ZrPtGe (F-43m) by GGA-PBE -> theoretical least direct gap 1.75 eV
Y2Th4Ni2Zn (Immm) by r2SCAN+rVV10 -> formation energy -0.17 eV per atom
YbBr2 (Pnnm) by Boltzmann equation in r2SCAN+rVV10 -> mean lattice thermal conductivity at 300 K by the Boltzmann equation in r2SCAN 1.08 W/(m K)
Rb2NiFeCl6 (P4/mmm) by r2SCAN+U+rVV10 -> density 3.53 g/cm³, energy above competing phases 29 meV/atom
VTiSi4 (F222) by r²SCAN -> formation energy -0.48 eV per atom
Rh3Pt2Ge3 (Pbam) by r²SCAN -> density 12.77 g/cm³, cohesive energy 5.33 eV/atom, states at Fermi level 0.38 per eV per atom
YAlO3 (R32), -3% uniaxial strain along [0001], other dimensions held by HSE06@PBE -> theoretical smallest direct gap 6.005 eV
zinc blende InSb, neutral In-site vacancy, cell size N_atoms = 32 by DFT-LDA (remark: doubtful) -> net spin moment of the cell 0.000 μB, largest spin moment on one atom 0.000 μB
Cs2HgF4 (I4/mmm) by r²SCAN -> bulk modulus 34 GPa
RbBa3As2H (Imm2) by HSE -> theoretical band gap 1.13 eV
CuPt5O8 (P-4m2) by r²SCAN -> density 11.35 g/cm³, energy above competing phases 40 meV/atom, cohesive energy 4.51 eV/atom, states at Fermi level 0.39 per eV per atom
rock salt RbCl by HSE -> theoretical least direct gap 6.18 eV, density 2.72 g/cm³ [lab value: band gap = 8.2 eV (NaCl type), density = 2.76 g/cm³ (cubic, 298 K)]
Tl2MgSnS4 (I-42m) by HSE -> theoretical least direct gap 1.36 eV
Ti3HfCN3 (P4mm) by GFN1-xTB (tight binding) -> volume 9.7 Å³ per atom
K3Mn2As2F13 (C2/m) by r2SCAN+U -> density 3.36 g/cm³, energy above competing phases 29 meV/atom
HfNiGe (F-43m) by WC -> bulk modulus 158 GPa